B19 TiAu martensite, (100)-oriented surface, film thickness 4.6 Å / PBEsol+DMFT / coefficient of the T-linear term in the electronic heat capacity 19.410 mJ/(mol K²)
ZrRuSi2 (zirconium ruthenium silicide) (R-3m) / PBEsol+DMFT / coefficient of the T-linear term in the electronic heat capacity 3.924 mJ/(mol K²)
Ta4CoP (tantalum cobalt phosphide) (P4/mcc), (101)-oriented surface, film thickness 3.8 Å / PBEsol+DMFT / coefficient of the T-linear term in the electronic heat capacity 10.560 mJ/(mol K²)
Co2Ag2Cu intermetallic (C2/m) / PBEsol+DMFT / coefficient of the T-linear term in the electronic heat capacity 97.25 mJ/(mol K²)
CoCu2Al3 intermetallic (P-3m1), same cell size and shape as PtCu2Al3 / PBEsol+DMFT / coefficient of the T-linear term in the electronic heat capacity 5.376 mJ/(mol K²)
Ni11Si5 (nickel silicide) (Pm-3m) / PBEsol+DMFT / coefficient of the T-linear term in the electronic heat capacity 23.62 mJ/(mol K²)
Hf3NbC2N2 (P4/mmm) / PBEsol+DMFT / coefficient of the T-linear term in the electronic heat capacity 5.952 mJ/(mol K²)
Rh5Ag intermetallic (Cmmm) / PBEsol+DMFT / coefficient of the T-linear term in the electronic heat capacity 33.522 mJ/(mol K²)
Ni2SnIn (P4/mmm) / PBEsol+DMFT / coefficient of the T-linear term in the electronic heat capacity 3.020 mJ/(mol K²)
Mg6Rh2Pt intermetallic (P-3m1) / PBEsol+DMFT / coefficient of the T-linear term in the electronic heat capacity 5.823 mJ/(mol K²)
TiCo3Al2 intermetallic (P4/mmm) / PBEsol+DMFT / coefficient of the T-linear term in the electronic heat capacity 17.532 mJ/(mol K²)
Ir2Ni intermetallic (Fmmm) / PBEsol+DMFT / coefficient of the T-linear term in the electronic heat capacity 8.445 mJ/(mol K²)
YTiGe (yttrium titanium germanide) (I4/mmm), (100)-oriented surface, film thickness 4.0 Å / PBEsol+DMFT / coefficient of the T-linear term in the electronic heat capacity 22.077 mJ/(mol K²)
NbW intermetallic (Cmmm) / PBEsol+DMFT / coefficient of the T-linear term in the electronic heat capacity 2.852 mJ/(mol K²)
NbAl2 (P6/mmm) / PBEsol+DMFT / coefficient of the T-linear term in the electronic heat capacity 4.662 mJ/(mol K²)
Ta3W4Ti intermetallic (Pmm2) / PBEsol+DMFT / coefficient of the T-linear term in the electronic heat capacity 17.528 mJ/(mol K²)
CoPtCu intermetallic (I4mm), (100)-oriented surface, film thickness 5.3 Å / PBEsol+DMFT / coefficient of the T-linear term in the electronic heat capacity 89.46 mJ/(mol K²)
Zr3NbMg2C2 (zirconium niobium magnesium carbide) (P-6m2) / PBEsol+DMFT / coefficient of the T-linear term in the electronic heat capacity 16.040 mJ/(mol K²)
Ba4CuAgAu2O8 (I4/mmm), external pressure of 2.5 GPa / PBEsol+DMFT / coefficient of the T-linear term in the electronic heat capacity 30.06 mJ/(mol K²)
Co2In3 intermetallic (P-3m1) / PBEsol+DMFT / coefficient of the T-linear term in the electronic heat capacity 23.740 mJ/(mol K²)
Mn5Pt (Pmmm), on the lattice of Mn5Co / PBEsol+DMFT / coefficient of the T-linear term in the electronic heat capacity 20.046 mJ/(mol K²)
Ta2WMoN4 (tantalum tungsten molybdenum nitride) (Amm2) / PBEsol+DMFT / coefficient of the T-linear term in the electronic heat capacity 8.576 mJ/(mol K²)
ScCo3B2 (P6/mmm) / PBEsol+DMFT / coefficient of the T-linear term in the electronic heat capacity 8.616 mJ/(mol K²)
TiIrSi (titanium iridium silicide) (Pnma) / PBEsol+DMFT / coefficient of the T-linear term in the electronic heat capacity 6.777 mJ/(mol K²)
LaFe2In2B (lanthanum iron indium boride) (P4/mmm) / PBEsol+DMFT / coefficient of the T-linear term in the electronic heat capacity 21.120 mJ/(mol K²)
Co5GaC2 (cobalt gallium carbide) (Immm), +0.5% (001) biaxial strain / PBEsol+DMFT / coefficient of the T-linear term in the electronic heat capacity 26.112 mJ/(mol K²)
Au4Co3IrTe8 (gold cobalt iridium telluride) (R-3m) / PBEsol+DMFT / coefficient of the T-linear term in the electronic heat capacity 14.56 mJ/(mol K²)
SrRu2S4O2 (C2) / PBEsol+DMFT / coefficient of the T-linear term in the electronic heat capacity 7.848 mJ/(mol K²)
W2Ti2S7Se (P3m1) / PBEsol+DMFT / coefficient of the T-linear term in the electronic heat capacity 5.39 mJ/(mol K²)
Ni2CuAl intermetallic (P4/mmm) / PBEsol+DMFT / coefficient of the T-linear term in the electronic heat capacity 2.360 mJ/(mol K²)
HfNb intermetallic (Fd-3m) / PBEsol+DMFT / coefficient of the T-linear term in the electronic heat capacity 8.620 mJ/(mol K²)
CuAuO2 (copper gold oxide) (P63/mmc), (10-10)-oriented surface, film thickness 5.2 Å / PBEsol+DMFT / coefficient of the T-linear term in the electronic heat capacity 5.312 mJ/(mol K²)